Computed values

When monoclinic La2ZnMnO6 is calculated with r2SCAN+U, the separation of the two highest valence bands in the VBM spin channel is 0.00 eV. We ran r2SCAN+U on Mg14CrVO16 (space group Pmmm) and found that its separation of the two highest valence bands in the VBM spin channel is 0.65 eV. When Ba4Cr2WMoO12 (space group R-3m) is calculated with r2SCAN+U, the separation of the two highest valence bands in the VBM spin channel is 0.34 eV. When Tl2CdMnBr6 (space group R-3, No. 148) is calculated with r2SCAN+U+rVV10, the separation of the two highest valence bands in the VBM spin channel is 0.22 eV. We ran r2SCAN+U on La3CrTi3O12 (space group P1) and found that its separation of the two highest valence bands in the VBM spin channel is 0.00 eV. When Na4MnCl6F (space group I-4m2) is calculated with r2SCAN+U+rVV10, the separation of the two highest valence bands in the VBM spin channel is 0.49 eV. When CsMgUBr6 (space group P-31c, No. 163) is calculated with r2SCAN+U, the separation of the two highest valence bands in the VBM spin channel is 0.00 eV and the splitting between the highest spin-up and highest spin-down valence states is 2.47 eV. When Na2FeAtO6 (space group P21/c, No. 14) is calculated with r2SCAN+U, the separation of the two highest valence bands in the VBM spin channel is 0.10 eV. We ran r2SCAN meta-GGA on LaO(O2) (space group Cmcm, No. 63) and found that its separation of the two highest valence bands in the VBM spin channel is 0.20 eV. When Sr3Ti2MoO9 (space group C2/m, No. 12) is calculated with r2SCAN+U, the separation of the two highest valence bands in the VBM spin channel is 0.01 eV. We ran r2SCAN+rVV10 on InGa2Br8 (space group C2/m) and found that its separation of the two highest valence bands in the VBM spin channel is 1.81 eV. We ran r2SCAN+rVV10 on Rb2UTe3 (space group C2/m, No. 12) and found that its separation of the two highest valence bands in the VBM spin channel is 0.00 eV. We ran r2SCAN meta-GGA on Na3RuO5 (space group P3121, No. 152) and found that its separation of the two highest valence bands in the VBM spin channel is 0.00 eV. When V2(OH)2BrCl (space group P3m1, No. 156) is calculated with r2SCAN+U+rVV10, the separation of the two highest valence bands in the VBM spin channel is 0.01 eV. We ran r2SCAN+U+rVV10 on Ag2FeI4 (space group I-42m, No. 121) and found that its separation of the two highest valence bands in the VBM spin channel is 0.00 eV. When CmMnPO (space group P4/nmm) is calculated with r2SCAN meta-GGA, the separation of the two highest valence bands in the VBM spin channel is 0.00 eV. When Tl2ReCl4F2 (space group C2/m) is calculated with r2SCAN+rVV10, the separation of the two highest valence bands in the VBM spin channel is 0.01 eV. When Ba4Tc3O10 (space group I4/mmm, No. 139) is calculated with r2SCAN meta-GGA, the separation of the two highest valence bands in the VBM spin channel is 0.00 eV. When Li3Cd2RuO6 (space group C2/m, No. 12) is calculated with r2SCAN meta-GGA, the separation of the two highest valence bands in the VBM spin channel is 0.14 eV. We ran r2SCAN+U on CaMg30FeO32 (space group P4/mmm) and found that its separation of the two highest valence bands in the VBM spin channel is 2.05 eV and its splitting between the highest spin-up and highest spin-down valence states is 0.64 eV. We ran r2SCAN+U on LaMnSbO6 (space group P312) and found that its separation of the two highest valence bands in the VBM spin channel is 0.03 eV. We ran r2SCAN+U on Li3Ni2F7 (space group Cmc21, No. 36) and found that its separation of the two highest valence bands in the VBM spin channel is 0.00 eV. When PdPO4·H2O (space group C2/c, No. 15) is calculated with r2SCAN meta-GGA, the separation of the two highest valence bands in the VBM spin channel is 0.00 eV. When RbCoTiS3 (space group P21/m, No. 11) is calculated with r2SCAN meta-GGA, the separation of the two highest valence bands in the VBM spin channel is 0.22 eV.